Computed values

Calculations on V5Tl intermetallic (space group Cmmm) with PBEsol+DMFT yield a highest long-lived on-site d-electron moment in the paramagnetic (PM) phase of 0.387 μB, a highest instantaneous on-site magnetic moment of the d electrons of 2.002 μB and a ratio of the quasiparticle effective mass to the band mass of 1.343.
Calculations on BaFeSi4O10 (space group P4/ncc) with r2SCAN+U yield a Pugh's ductility index (B/G) of 3.12, a longitudinal speed of sound of 6.16 km s⁻¹, a shear-wave speed c_s of 2.92 km s⁻¹, an average elastic wave velocity v_m of 3.28 km s⁻¹, a Debye temperature (Θ_D) of 402 K and an amorphous limit of the lattice thermal conductivity of 1.1 W m-1 K-1.
Calculations on Ti6AgGa intermetallic (space group P-6m2) with DFT-PBEsol yield an incompressibility of 126 GPa.
Calculations on Br on Se's site in RbAgSe4 (space group P212121) (site 4a at 0.19 0.86 0.1) with r2SCAN+rVV10 with HSE06 band edges yield an unpaired-electron count n_unp at a net charge of +1 of 0.00, an unpaired-electron count n_unp at a net charge of 0 of 1 and an unpaired-electron count n_unp at a net charge of -1 of 0.00.
With DFT-r2SCAN, we obtain for MoNi2Pt5 intermetallic (space group Pbam) a maximum spin moment within an atomic sphere of 0.49 μB.
Calculations on KCaP3O9 (space group P-6c2) with DFT-HSE06 yield an ε_inf of 2.25, an index of refraction of 1.50, an optical anisotropy Δn of 0.001, a reflectance in the transparent region below the gap of 0.040 and a high-frequency polarizability α_∞ of 14.7 Å³ per formula unit.
Calculations on the rubidium sodium rhodium hydride Rb2NaRhH6 (space group P-3m1) with DFT-r2SCAN yield an rms displacement of H along c at 298 K of 0.187 angstrom and a 298 K rms displacement ⟨u_⊥c²⟩^(1/2) of hydrogen atoms of 0.197 angstrom.
Calculations on Bi3GeS6 (space group Cmc21) with r2SCAN+rVV10 (remark: metallic, and in good metals electrons carry most of the heat) yield a Pugh's ductility index (B/G) of 3.79, a longitudinal speed of sound of 3.48 km s⁻¹, a shear-wave speed c_s of 1.54 km s⁻¹, an average elastic wave velocity v_m of 1.74 km s⁻¹, a Debye temperature (Θ_D) of 177 K and an amorphous limit of the lattice thermal conductivity of 0.43 W m-1 K-1.
Calculations on C4H7N3O5S (space group Cc) with r2SCAN+rVV10 yield an average Bader volume of C of 8.0 Å³, an average Bader volume of H of 3.1 Å³, an average Bader volume of O of 16.7 Å³, an average Bader volume of N of 14.5 Å³ and an average Bader volume of S of 3.6 Å³.
Calculations on a Pb dopant on a Tl site (Pb(Tl)) in Tl2SiS3 (space group P-1) (site 2i at 0.31 0.26 0.61) with r2SCAN+rVV10 with HSE06 band edges yield an unpaired-electron count n_unp at a net charge of +1 of 0.00, an unpaired-electron count n_unp at a net charge of 0 of 1 and an unpaired-electron count n_unp at a net charge of -1 of 0.00.
With DFT-r2SCAN, we obtain for CaCu4In intermetallic (space group F-43m) a v_F (rms) of 5.77 10⁵ m/s, a plasma frequency for light polarized along a of 5.12 eV, a plasma frequency ω_p along b of 5.12 eV and a plasma energy along the c direction of 5.12 eV.
With DFT-PBEsol, we obtain for Sr2PdPtAs2 (space group Pc) a density of electronic states g(E) within roughly 0.4 eV on either side of the Fermi level of 0.411 states/eV per atom.
With r2SCAN+rVV10 and r2SCAN, we obtain for the mercury zinc telluride HgZnTe2 (space group Pmn21) a wavenumber ν̃ of the most intense IR line of 169 cm^-1, an integrated molar absorption coefficient of the strongest IR band of 90.2 km/mol, an infrared intensity sum of 546 km/mol and a maximum polar LO phonon wavenumber of 191 cm^-1.
With r2SCAN+D3(BJ), we obtain for K2NaLiSSe (space group Pmm2) (+0.5% biaxial strain in the (100) plane) (remark: without LO-TO splitting) a top zone-centre optical mode of 309 cm^-1.
Calculations on BaLa8Co4 intermetallic (space group I4/m) with DFT-r2SCAN yield a volume of 32 Å³/atom.
With DFT-r2SCAN, we obtain for the potassium iron rhodium selenide KFeRhSe3 (space group P-1) a ΔE to next VB (same spin) of 0.40 eV.
Calculations on ZrRuSb (space group F-43m) with DFT-r2SCAN yield an ε_2^inter(0.5 eV) of 5.6, an ε_2^inter(0.75 eV) of 1.3, an ε_2^inter(1 eV) of 1.6, an ε_2^inter(1.25 eV) of 2.7, an ε_2^inter(1.5 eV) of 6.7 and an ε_2^inter(2 eV) of 4.2.
With SevenNet-0 (machine-learned potential), we obtain for NaReF6 (space group Fm-3m) a Voigt–Reuss–Hill shear modulus of 9.19 GPa, a VRH Young's modulus of 24.64 GPa, a second-order elastic constant C11 of 49.61 GPa, a second-order elastic constant C12 of 13.95 GPa, a second-order elastic constant C44 of 5.69 GPa and a Voigt-Reuss-Hill Poisson ratio ν_VRH of 0.341.
Calculations on Ti3AlCo4 intermetallic (space group Im-3m) with r2SCAN+SOC yield a net magnetic moment μ of 0.4 Bohr magnetons per atom.
Calculations on the (100) surface of ScIn3AlN5 (space group Imm2) (5.1 Å film) with DFT-r2SCAN (remark: doubtful: the cell's symmetry or starting geometry may have kept it from a lower structure) yield a CBM depth below vacuum of 4.4 eV.
With DFT-r2SCAN, we obtain for the silver aluminum sulfide Ag9AlS6 (space group P1) a 4d orbital population per Ag atom (occupied states) of 9.8, a centroid of the occupied Ag 4d PDOS (E_VBM = 0) of -3.58 eV, a 3p orbital population per Al atom (occupied states) of 1.7, a 3p orbital population per S atom (occupied states) of 4.9 and a centroid of the occupied S 3p PDOS (E_VBM = 0) of -3.03 eV.
Calculations on Ta10W (space group C2/m) with DFT-r2SCAN yield an elastic stiffness constant C46 of 7.2 GPa.
With DFT-r2SCAN, we obtain for CaCu2GaAl intermetallic (space group P4/nmm) a hyperbolic window width of 0.00 eV and an average interband contribution to Im(ε) in the 800–2500 nm range of 37.
With DFT-HSE06, we obtain for wurtzite AlN (space group P63mc) (on the r2SCAN structure) a computed direct band gap of 5.60 eV. As measured, AlN (P63mc) has a band gap of 5.9 eV.
Calculations on the magnesium thallium phosphide MgTlP (space group R-3m) with r2SCAN+rVV10 yield a density of states at the Fermi level of 0.060 per eV per atom.
With r2SCAN+rVV10 with dielectric-dependent hybrid r2SCAN band edges, we obtain for tetragonal ZnSiAs2 (100)/cubic AlP (100), lattice match 2 (remark: not checked against measurements) a valence band lineup (ZnSiAs2 measured from AlP) of 1.06 eV and a conduction band lineup (ZnSiAs2 measured from AlP) of 0.28 eV.
Calculations on the strontium copper silicide Sr2Cu3Si5 (space group Ibam) with DFT-r2SCAN yield a free-carrier plasma energy without interband screening of 3.75 eV, a minimum unscreened plasma energy over polarizations of 2.73 eV, a position of the lowest plasmon resonance of 14.68 eV, a solar energy absorption of an opaque layer of 44 %, a visible light transmission (VLT) through a 10 nm film of 25 % and a hyperbolic window width of 0.00 eV.
Calculations on an ultrathin sheet of tungsten telluride WTe2 (space group P-6m2) (1 layer) with r2SCAN+rVV10 yield a cleavage energy E_cl of 0.3 J/m².
With DFT-r2SCAN, we obtain for Ca2NF (space group Fd-3m) a Fröhlich α (electrons) of 2.12, an electron-polaron binding energy E_b of 121 meV, a polaron-renormalized electron effective mass of 0.74 m_0 and a mean polar LO phonon energy of 56 meV.
Calculations on the (110) surface of HfZr4Zn (space group P4/mmm) (8.9 Å film) with r2SCAN+SOC yield a work function of 4.0 eV.
With DFT-r2SCAN, we obtain for Ca4Pt3Cu intermetallic (space group Pmm2) a D(E_F) with spin-orbit interaction of 0.28 per eV per atom and an E_coh (SOC) of 4.21 eV per atom.
Calculations on the lithium bismuth manganese oxide Li3BiMnO6 (space group C2) with r2SCAN+U yield a 2p orbital population per O atom (occupied states) of 5.0 and a centroid of the occupied O 2p PDOS (E_VBM = 0) of -1.79 eV.